Calculated properties

CrNbO₄ (chromium niobate) (#109)
functional: r²SCAN+U
net magnetic moment: 0.00 μB per formula unit